Simulation summary

* intermetallic LaPdAl (Pnma): DFT (r2SCAN) real dielectric function ε1(633 nm) -1.9, ε2 at 633 nm 19
* RbCa2TaO5 (rubidium calcium tantalum oxide) (Immm): DFT (LDA) theoretical E_gap 3.15 eV
* magnetoplumbite-type PbGa12O19: DFT (r2SCAN) conduction-band effective mass parallel to the ab plane 0.33 m_e, electron effective mass me* along the c direction 0.61 m_e
* NaYMnWO6 (P2_1): r2SCAN+U E above hull 0.0 meV atom⁻¹, ρ_calc 6.24 g/cm³
* MgMoF5 (magnesium molybdenum fluoride) (P2_1/c): r2SCAN+U E above hull 75 meV atom⁻¹, ρ_calc 3.84 g/cm³
* In2O3 (indium oxide) (Ia-3), As_i migration, bixbyite, 5+ charge state: hybrid DFT (HSE06) (remark: r2SCAN's barrier changed by -0.31 eV from the smaller supercell to the larger, so it may not be converged in the cell's size; In r2SCAN a form with the displaced host atom further from the guest, or the host further rearranged, lies up to 0.2 eV below the lowest compact form) three-dimensional migration energy 1.26 eV
* Cr (Im-3m): DFT (r2SCAN) magnetic moment 0.00 μB/atom
* Ba2VO2F5 (P-1), negative charge carriers (e⁻): r2SCAN with spin–orbit coupling (remark: The electrons are so heavy that they may hop rather than move in bands, which the calculation assumes) thermopower at 900 K for a doping level of 1e+18 cm⁻³ -814 μV/K, thermopower at 900 K for a doping level of 1e+19 cm⁻³ -615 μV/K, thermopower at 900 K for a doping level of 1e+20 cm⁻³ -416 μV/K, thermopower at 900 K for a doping level of 1e+21 cm⁻³ -214 μV/K